First-principles data

crystal & symmetry & theory & remark & result \\
\hline
CaY3Pt4Cd2 & C2 & r2SCAN & - & volume of the unit cell (Z = 2) 436.8 Å³ \\
Ni$_3$Rh$_3$Al$_2$ & Pmmm & MACE-MPA-0 (machine-learned potential) & - & volume of the unit cell 101.4 Å³; number of formula units Z 1 \\
Sc$_3$NiGa$_3$Sn$_2$ & P-62m & r2SCAN & - & volume of the unit cell 171.9 Å³; number of atoms in the cell 9 \\
AsSb$_3$Se$_2$Te$_4$ & R3m & MACE-MPA-0+D3(BJ) (machine-learned potential) & - & volume of the unit cell (hexagonal axes, Z = 3) 850.1 Å³ \\
NaCd$_2$GaSe$_3$S & Cm & PET-MAD-S 1.6 (machine-learned potential) & - & volume of the unit cell (Z = 2) 429.2 Å³ \\
TiSi$_4$C$_5$ & I-4m2 & r2SCAN & - & volume of the unit cell 217.7 Å³; number of formula units Z 2 \\
Ag$_2$HgSiSTe$_3$ & Cm & PBEsol & - & volume of the unit cell 450.2 Å³; number of atoms in the cell 16; volume per atom 28.14 Å³ \\
SnRhF$_6$ & R-3 & SevenNet-l3i5 (machine-learned potential) & - & volume of the unit cell (hexagonal axes) 339.0 Å³; number of formula units Z 3 \\
B1 HfN & - & PBE & - & volume of the unit cell (8 atoms) 93.74 Å³ \\
ZrSnO$_4$ & Pmma & PBEsol & - & volume of the unit cell (Z = 4) 299.1 Å³; volume per atom 12.46 Å³ \\
La8PdAs3Te4 & R-3m & r2SCAN+rVV10 & - & volume of the unit cell (hexagonal axes, 48 atoms) 1510 Å³; volume per atom 31.46 Å³ \\
t-ZrO$_2$ & - & PBE & - & volume of the unit cell (6 atoms) 69.26 Å³ \\
KInSe & Cmcm & LDA & - & volume of the unit cell (Z = 4) 353.1 Å³ \\
PtCo$_3$Ge$_4$ & Pm & PBEsol & - & volume of the unit cell (8 atoms) 108.7 Å³; volume per atom 13.58 Å³ \\
Ta$_2$WCB$_2$ & Amm2 & PET-MAD-S 1.6 (machine-learned potential) & doubtful: it relaxed to a cell whose proportions differ from the given one's by over 8% & volume of the unit cell 143.7 Å³; number of atoms in the cell 12 \\
CoAgCuPd & P3m1 & PBEsol & - & volume of the unit cell 177.7 Å³; number of atoms in the cell 12; volume per atom 14.81 Å³ \\